Simulation summary

With r2SCAN, we obtain for ZrW3Al2C2 (P3m1, trigonal) a volume of the conventional unit cell (8 atoms) of 112.1 Å³. Calculations on Li2Ba7Sn2P12O40 (P-1, triclinic) with r2SCAN yield a cell volume V of 919.2 Å³ and a number of atoms in the cell of 63.